First-principles data

Compound; Symmetry; Method; Remark; Result
C15 TmPt2; -; BLYP; 4f moments left out; total magnetization 0.00 μB per formula unit
Fe1 O1; Fm-3m; DFT (LDA); other calculations of this phase find no net moment; total magnetic moment 4.00 μB per formula unit
Cs3 I1 O1; P6_3/mmc; DFT (r2SCAN); -; net moment 0.00 μB/formula unit
Cr1 N1 O2 Ti1; Cc; DFT (PBEsol); -; net magnetic moment 0.00 μB/formula unit